{"compound": "Hf-Pd-In compound Hf₂Pd₃In", "space_group": "#164", "system": "aluminum dopant on an indium site, on 1 of 6 sublattice sites", "method": "r2SCAN meta-GGA", "substitutional energy [eV]": -0.43}
{"compound": "ScZr12Zn3", "space_group": "P4/mmm", "system": "W substituting for Zr (site 3 of 5), 1 in 24", "method": "HSE06 hybrid DFT", "substitutional energy [eV]": 0.97}
{"compound": "palladium copper arsenide (Pd₇CuAs₂)", "space_group": "#139", "system": "silicon dopant on an arsenic site, on 1 of 6 sublattice sites", "method": "r2SCAN meta-GGA", "substitutional energy [eV]": -0.87}
{"compound": "Fe5Si3", "space_group": "P63/mcm", "system": "Nb substituting for Fe (8-fold site), 1 in 20", "method": "HSE06 hybrid DFT", "remark": "doubtful: it includes the strain energy of another functional's geometry", "substitutional energy [eV]": 1.08}
{"compound": "V-Fe-Ir compound V₆FeIr", "space_group": "#200", "system": "aluminum dopant on an iron site, on 1 of 4 sublattice sites", "method": "r2SCAN+rVV10", "substitutional energy [eV]": -0.48}
{"compound": "Mn-Co-Al compound Mn₂CoAl", "space_group": "#216", "system": "mercury dopant on an aluminum site, on 1 of 8 sublattice sites", "method": "r2SCAN meta-GGA", "remark": "doubtful: the run may have ended in a false, metastable or unconverged electronic or spin state", "substitutional energy [eV]": 1.98}
{"compound": "bismuth oxytelluride", "space_group": "#139", "system": "arsenic dopant on a tellurium site, on 1 of 5 sublattice sites", "method": "MACE-MPA-0 (machine-learned potential)", "substitutional energy [eV]": 1.58}
{"compound": "α-lithium iridate", "space_group": "#12", "system": "bismuth dopant on an iridium site, on 1 of 6 sublattice sites", "method": "r2SCAN+D3(BJ)-ATM", "substitutional energy [eV]": 0.00}
{"compound": "Ba₃InSe₄Br", "space_group": "#69", "system": "sulfur dopant on a bromine site, on 1 of 4 sublattice sites", "method": "optB88-vdW", "remark": "doubtful: it includes the strain energy of another functional's geometry", "substitutional energy [eV]": 2.23}
{"compound": "arsenic triselenide", "system": "sulfur dopant on a selenium site (3-fold site) in a sheet, on 1 of 27 sublattice sites", "method": "MACE-MPA-0 (machine-learned potential)", "substitutional energy [eV]": 0.09}
{"compound": "MnCN2", "space_group": "R-3m", "system": "S substituting for N, 1 in 16", "method": "DFT (PBEsol)", "substitutional energy [eV]": 2.01}
{"compound": "cesium zinc tin telluride (Cs₂ZnSnTe₄)", "space_group": "#121", "system": "gallium dopant on a tin site, on 1 of 4 sublattice sites", "method": "PET-OMat-S (machine-learned potential)", "substitutional energy [eV]": 0.14}